DFT results

Crystal  Symmetry  System  Method  Longitudinal (P-wave) modulus fed into AMSET [GPa]
RbGaSb4  Pnma  temperature: 600, bands: hse06, carriers: electrons, doping: 19  strained cells' stresses (r2SCAN+rVV10)  50
Sn2TeSe  P2_1/m  temperature: 900, bands: hse06, carriers: electrons, doping: 19  strained cells' stresses (r2SCAN+rVV10)  51
BiRuTe  P2_1/c  temperature: 600, bands: hse06, carriers: electrons, doping: 19  strained cells' stresses (r2SCAN)  199
Mg4HgCd2ZnSb16  I222  temperature: 600, bands: hse06, carriers: holes, doping: 19  strained cells' stresses (r2SCAN+rVV10)  55
LiHg2InTe4  I-4  temperature: 600, bands: hse06, carriers: holes, doping: 19  strained cells' stresses (r2SCAN)  50
InGeSe  R-3m  -  strained cells' stresses (r2SCAN+rVV10)  62
stannite CuZn2InS4  I-42m  -  strained cells' stresses (r2SCAN)  118
KNaAl2Sb8  Pmn2_1  temperature: 600, bands: hse06, carriers: electrons, doping: 19  strained cells' stresses (r2SCAN+rVV10)  49
stannum indium sulfide  R3m  temperature: 600, carriers: holes, doping: 19  strained cells' stresses (r2SCAN+rVV10)  90
Ba2ZrTe2Se2  Pbam  temperature: 900, bands: hse06, carriers: electrons, doping: 19  strained cells' stresses (r2SCAN+rVV10)  69